DFT results

Calculations on Ge2IrO6 (P42/mnm, no. 136) with HSE06 yield a computed VBM–CBM gap of 1.51 eV. Calculations on ordered Hg0.8Cd0.2S0.2Se0.8 (Imm2, no. 44) with HSE06 yield a computed VBM–CBM gap of 0.19 eV.